We ran r2SCAN+rVV10 on NaRbS (P4/nmm, #129) and found that its net magnetic moment per f.u. is 0.00 μ_B.

When PaFe₂BiO₈ (I4̄m2, #119) is calculated with r2SCAN+U, the net magnetic moment per f.u. is 0.01 μ_B.

We ran AM05 on PbFe₅ (P4/mmm, #123) (remark: another spin order may be lower) and found that its net magnetic moment per f.u. is 13.00 μ_B.

When cubic perovskite BaGeO3 (Pm-3m) is calculated with r2SCAN+rVV10, the net magnetic moment per f.u. is 0.00 μ_B.

We ran DFT-HSE06 on Pt₃Er (Pm3̄m, #221) (remark: other calculations of this phase find no net moment) and found that its net magnetic moment per f.u. is 3.16 μ_B.

When Sr2AcUO6 (P21/c) is calculated with r2SCAN+U, the net magnetic moment per f.u. is 1.0 μ_B.

When Sn₅Ce₂ (Cmmm, #65) is calculated with DFT-r2SCAN, the net magnetic moment per f.u. is 0.00 μ_B.

We ran DFT-PBEsol on RbIrPO6 (P312) (remark: another spin order may be lower) and found that its net magnetic moment per f.u. is 1.09 μ_B.